DFT results

NaTl2WF6 (space group C2/m) by r2SCAN+U => volume of the unit cell 321.2 Å³, number of formula units Z 2
BaLa₂In₂Se₇ (space group #55) by r2SCAN+rVV10 => volume of the unit cell 661.4 Å³, number of atoms in the cell 24
CsCdYF₆ (space group #149) by HSE06 hybrid DFT => volume of the unit cell (9 atoms) 200.9 Å³, volume per atom 22.32 Å³
MgV2Te4 (space group C2/m) by DFT (PBEsol) => volume of the unit cell 344.4 Å³, number of formula units Z 2
HgZnSeTe (space group #31) by DFT (PBEsol) => volume of the unit cell 223.1 Å³, number of formula units Z 2
HfZrTaTiO₈ (space group #3) by SevenNet-l3i5 (machine-learned potential) => volume of the unit cell 164.1 Å³, number of atoms in the cell 12
MoNi3 (space group P63/mmc) by optB88-vdW => volume of the unit cell (Z = 2) 95.63 Å³
RbInZr₂O₆ (space group #121) by MACE-MPA-0+D3(BJ) (machine-learned potential) => volume of the unit cell 275.1 Å³, number of formula units Z 2
ordered NiSi₀.₂₅Ge₀.₇₅ (space group #31) by PET-OMat-S (machine-learned potential) => volume of the unit cell 212.3 Å³, number of atoms in the cell 16
fergusonite LuNbO4 (space group C2/c) by HSE06 hybrid DFT => volume of the unit cell 285.1 Å³, number of formula units Z 4
Sr₂PtCu (space group #160) by DFT (PBEsol) => volume of the unit cell (hexagonal axes) 371.3 Å³, number of formula units Z 3, volume per atom 30.94 Å³
Cu₃In (space group #221) by r2SCAN meta-GGA => volume of the unit cell 55.28 Å³, number of atoms in the cell 4, volume per atom 13.82 Å³
SrInI (space group #164) by r2SCAN+rVV10 => volume of the unit cell (Z = 2) 233.3 Å³, volume per atom 38.88 Å³
ordered Sn₀.₁₂₅Si₀.₈₇₅ (space group #115) by r2SCAN meta-GGA => volume of the unit cell 173.6 Å³, number of atoms in the cell 8
Y₃CoScS₇ (space group #173) by DFT (PBEsol) => volume of the unit cell 480.7 Å³, number of formula units Z 2, volume per atom 20.03 Å³
L11 PdAg (space group #166) by DFT (PBEsol) => volume of the unit cell (hexagonal axes) 92.78 Å³, number of atoms in the cell 6
Y₄CuS₂ (space group #63) by r2SCAN meta-GGA => volume of the unit cell 663.0 Å³, number of formula units Z 4
RbInS2 (space group C2/c) by r2SCAN+D3 => volume of the unit cell (Z = 16) 1887 Å³
Cr2As2O7 (space group C2/m) by PBE+U => volume of the unit cell (Z = 2) 301.0 Å³
YSc₄AlN₆ (space group #8) by r2SCAN meta-GGA => volume of the unit cell (Z = 2) 277.5 Å³
PbCdSeTe (space group #160) by vdW-DF => volume of the unit cell (hexagonal axes) 378.9 Å³, number of atoms in the cell 12
BeFeF5 (space group Pnma) by r2SCAN+U => volume of the unit cell 397.0 Å³, number of atoms in the cell 28
Hf₆GaSi (space group #187) by r2SCAN meta-GGA => volume of the unit cell 155.8 Å³, number of formula units Z 1
Na₄CuCl₅ (space group #12) by r2SCAN meta-GGA => volume of the unit cell 1795 Å³, number of formula units Z 8
fergusonite YNbO₄ (space group #15) by r2SCAN+rVV10 => volume of the unit cell 292.8 Å³, number of atoms in the cell 24
Li₂HfZn₂In (space group #139) by r2SCAN meta-GGA => volume of the unit cell (Z = 4) 401.1 Å³
ZrTiBSe (space group #160) by PET-OMat-S (machine-learned potential) => volume of the unit cell (hexagonal axes) 191.9 Å³, number of formula units Z 3, volume per atom 16.00 Å³
K₃NbO(AsO₄)₂ (space group #62) by r2SCAN meta-GGA => volume of the unit cell 963.6 Å³, number of formula units Z 4, volume per atom 16.06 Å³
ScGaO₃ (space group #12) by DFT (PBE) => volume of the unit cell 243.7 Å³, number of formula units Z 4, volume per atom 12.19 Å³
TaPtAs₂Br₂ (space group #6) by PBE+D3(BJ) => volume of the unit cell (Z = 1) 133.8 Å³
RbTcF₆ (space group #225) by BEEF-vdW => volume of the unit cell (Z = 4) 854.6 Å³, volume per atom 26.70 Å³
ordered Cd₀.₅Zn₀.₅O (space group #26) by PET-OMat-S (machine-learned potential) => volume of the unit cell (8 atoms) 116.5 Å³, volume per atom 14.56 Å³